PBEsol+DMFT predicts that ZrTiCo4 [F-43m] has an electronic heat capacity coefficient γ of 27.432 mJ/(mol K²).
DFT (r2SCAN) gives AgZn5Al2 [Pbam] an energy above hull of 62 meV/atom, a cohesive energy of 2.14 eV/atom, a states at Fermi level of 0.29 per eV per atom, an unenhanced Sommerfeld coefficient of 5.36 mJ/(mol K²) and a density of 6.68 g/cm³.